Calculations on a neutral mercury vacancy (V(Hg)) in ordered HgSe0.75S0.25 [Pmn2_1] (Hg-rich limit) with r²SCAN+rVV10 yield a formation energy E_f of 1.67 eV.
With r²SCAN+rVV10, we obtain for C18H22NiO14 [P-1] a number of electrons in occupied 2p states per O atom of 4.7 and an oxygen 2p band centre (filled states only, valence band top at zero) of -4.37 eV.
With r²SCAN+rVV10 with HSE06 band edges, we obtain for Pm-3m BaZrO3(100) on Fm-3m LaN(100) a valence band offset ΔEv (positive if lower in LaN) of -1.76 eV and a conduction band offset ΔEc (positive if lower in LaN) of 2.28 eV.
With r²SCAN, we obtain for ordered Ba1.5Ca0.5SnO3 [P-3m1] a Δa/a (%) per 1% ΔV/V of 0.34 and a linear strain along c (%) per 1% increase in volume of 0.32.
With r²SCAN+U, we obtain for Cs3Rb2VF9 [P-1] a net magnetization of 0.036 T.
With r²SCAN+rVV10 with HSE06 band edges, we obtain for I-42d ZnGeAs2(101) on I-42d CdSiAs2(101), fit 2 (remark: not checked against measurements) a valence band offset ΔEv (positive if lower in CdSiAs2) of 0.30 eV and a conduction band offset ΔEc (positive if lower in CdSiAs2) of -0.13 eV.
Calculations on Ba2IrPdGa6 [R-3m] with r²SCAN yield a main component Vzz of the EFG tensor at Ba of -9.45 ×10²¹ V/m², an EFG asymmetry (Ba) of 0.00, an unsigned quadrupole coupling constant (QCC) of Ba of 53.9 MHz, a highest-frequency Ba NQR line of 27.0 MHz, a main component Vzz of the EFG tensor at Pd of 4.26 ×10²¹ V/m² and an EFG asymmetry (Pd) of 0.00.
Calculations on Au13In2 [P-1] with r²SCAN yield a bare plasma frequency ωpl of 5.88 eV, a vF,rms of 9.28 ×10⁵ m/s, a ρλ of 14.1 ×10⁻¹⁶ Ω m², a smallest principal plasma frequency of 5.13 eV, a largest principal value of ωp of 6.50 eV and a ρλ product along the best axis of 12.0 ×10⁻¹⁶ Ω m².
With PBEsol, we obtain for Na2CuTaS4 [I-42m] (remark: without LO-TO splitting) an ω_max(Γ) of 421 1/cm.
With r²SCAN, we obtain for Co5Ga6 [Immm] (uniaxially strained by -1% along [100]) a volume of 12.2 Å3/atom.
Calculations on amorphous Ti-Al-O (cation ratio Ti:Al = 70:30) with r²SCAN with HSE06's shift (remark: a learned potential made the glass) yield a calculated optical gap E_opt from Tauc extrapolation of 4.093 eV and a refractive index at a wavelength of 633 nm of 2.208.
With r²SCAN, we obtain for a dilute As solute in NiPdGe [P4/nmm] (remark: it replaces Ge) an enthalpy of dissolution per solute atom at saturation of 0.12 eV and a relaxation volume ΔV_rel of 1.4 Å³ per solute atom.
With PET-MAD-S 1.6 (machine-learned potential), we obtain for InBF4 [I-42m] (remark: without LO-TO splitting) an ω_max(Γ) of 1012 1/cm.
With r²SCAN+rVV10, we obtain for EuSnI4 [C2/m] a hole effective mass along b of 8.8 mₑ.
Calculations on PtAgCu6 [P4/mmm] with PBEsol yield a DOS within ~0.4 eV of EF of 0.290 states/eV per atom.
Calculations on the 99Ru Mössbauer spectrum of RuPd2Pt9 [P4/mmm] with r²SCAN yield a δ(Ru) relative to metallic Ru of -0.39 mm/s, a Ru Mössbauer quadrupole coupling constant e²qQ of 0.09 mm/s, a main component Vzz of the EFG tensor at Ru of 1.19 ×10²¹ V/m² and an EFG asymmetry (Ru) of 0.15.
With r²SCAN+rVV10, we obtain for a vertical MoSeTe/WTeSe heterostructure of monolayers an interlayer binding energy per unit area of 17.58 meV/Å^2, an interlayer spacing of 3.733 Å and an interlayer dipole step of -0.083 eV.
With r²SCAN0, we obtain for NaCaP [P4/nmm] a calculated Eg of 3.09 eV.
Calculations on AgAlSnTe4 [I-4] with r²SCAN+rVV10 yield a C16 of -1.0 GPa.
With PBEsol, we obtain for NbCo [Pmma] an enthalpy of formation of -0.10 eV per atom.
Calculations on Ta3NbPt8 [Immm] with r²SCAN yield a calculated Eg of 0.00 eV.
Calculations on NaLiMgS2 [P3m1] with DD-RSH-CAM yield a calculated Eg of 4.84 eV.
With vdW-DF2, we obtain for CePtSi [P6_3/mmc] an enthalpy of formation of -1.06 eV per atom.
Calculations on I-4 Ni3P (110)/Pbca PdSe2 (001) with r²SCAN+rVV10 yield a minimum distance across the interface d_min of 2.24 Å and a dipole potential step across the interface of 0.13 eV.